Calculated properties

formula; space group; method; result
palladium zinc phosphide Pd6Zn2P; P-62m; r2SCAN; "PDOS(E_F) of palladium 4d orbitals per eV per atom of Pd 0.28; PDOS(E_F) of zinc 3d orbitals per eV per atom of Zn 0.010; PDOS(E_F) of phosphorus 3p orbitals per eV per atom of P 0.50"
copper sulfide Cu3S2; P-421m; r2SCAN; "PDOS(E_F) of copper 3d orbitals per eV per atom of Cu 0.53; PDOS(E_F) of sulfur 3p orbitals per eV per atom of S 0.78"
Ca2PdSi3; Fmmm; r2SCAN; "PDOS(E_F) of calcium 3d orbitals per eV per atom of Ca 0.25; PDOS(E_F) of palladium 4d orbitals per eV per atom of Pd 0.19; PDOS(E_F) of silicon 3p orbitals per eV per atom of Si 0.37"
rubidium chromium chloride Rb3Cr2Cl7; I4/mmm; r²SCAN+U+rVV10; "PDOS(E_F) of chromium 3d orbitals per eV per atom of Cr 0.65; PDOS(E_F) of chlorine 3p orbitals per eV per atom of Cl 0.050"
LiSr2Ge3; Fddd; r2SCAN; "PDOS(E_F) of strontium 4d orbitals per eV per atom of Sr 0.17; PDOS(E_F) of germanium 4s orbitals per eV per atom of Ge 0.003; PDOS(E_F) of germanium 4p orbitals per eV per atom of Ge 0.17"
tin tantalum selenide Sn2TaSe6; C2/m; r²SCAN+rVV10; "PDOS(E_F) of tin 5s orbitals per eV per atom of Sn 0.10; PDOS(E_F) of tin 5p orbitals per eV per atom of Sn 0.029; PDOS(E_F) of tantalum 5d orbitals per eV per atom of Ta 0.89; PDOS(E_F) of selenium 4p orbitals per eV per atom of Se 0.079"
Sr2PtGeN; P21/m; r2SCAN; "PDOS(E_F) of strontium 4d orbitals per eV per atom of Sr 0.32; PDOS(E_F) of platinum 5d orbitals per eV per atom of Pt 0.18; PDOS(E_F) of germanium 4s orbitals per eV per atom of Ge 0.075; PDOS(E_F) of germanium 4p orbitals per eV per atom of Ge 0.32; PDOS(E_F) of nitrogen 2p orbitals per eV per atom of N 0.23"
Ti-Fe-Co compound Ti4Fe3Co2; P-3m1; r2SCAN; "PDOS(E_F) of titanium 3d orbitals per eV per atom of Ti 0.46; PDOS(E_F) of iron 3d orbitals per eV per atom of Fe 0.21; PDOS(E_F) of cobalt 3d orbitals per eV per atom of Co 0.17"
Y6PSe2S3; C2/m; r2SCAN; "PDOS(E_F) of yttrium 4d orbitals per eV per atom of Y 0.62; PDOS(E_F) of phosphorus 3p orbitals per eV per atom of P 0.076; PDOS(E_F) of selenium 4p orbitals per eV per atom of Se 0.073; PDOS(E_F) of sulfur 3p orbitals per eV per atom of S 0.053"
Mg5PdPt4; P4/mmm; r2SCAN; "PDOS(E_F) of palladium 4d orbitals per eV per atom of Pd 0.087; PDOS(E_F) of platinum 5d orbitals per eV per atom of Pt 0.092"
Ga-Al compound GaAl2; Pnma; r2SCAN; "PDOS(E_F) of gallium 4s orbitals per eV per atom of Ga 0.13; PDOS(E_F) of gallium 4p orbitals per eV per atom of Ga 0.27; PDOS(E_F) of aluminum 3p orbitals per eV per atom of Al 0.24"
Mg4SnBi; C2/c; r2SCAN; "PDOS(E_F) of tin 5s orbitals per eV per atom of Sn 0.029; PDOS(E_F) of tin 5p orbitals per eV per atom of Sn 0.19; PDOS(E_F) of bismuth 6s orbitals per eV per atom of Bi 0.027; PDOS(E_F) of bismuth 6p orbitals per eV per atom of Bi 0.13"